Calculated properties

Compound; Symmetry; Theory; Result
Co₃Ni₃Ru₂Ta₂Ti₂; #8; r2SCAN meta-GGA; cell volume (24 atoms) 312.2 Å³
LaNiRhSn2; P4/nmm; TM; "cell volume 204.5 Å³; number of formula units Z 2"
AsBeNa; #194; r2SCAN meta-GGA; "cell volume 112.0 Å³; number of formula units Z 2"
Be2SnPbPAs3; P1; DFT (PBEsol); cell volume (Z = 1) 174.3 Å³
HfPt2S3Se3; P3m1; optB86b-vdW; "cell volume 187.5 Å³; number of atoms in the cell 9; volume per atom 20.84 Å³"
Cu₆PtRh; #187; DFT (PBE); "cell volume 102.5 Å³; number of atoms in the cell 8; volume per atom 12.82 Å³"
TaW; Cmmm; DFT (PBE); "cell volume 68.06 Å³; number of formula units Z 2"
Ga₂N₅Sc₂Y; #166; r2SCAN meta-GGA; "cell volume (hexagonal axes) 335.8 Å³; number of atoms in the cell 30"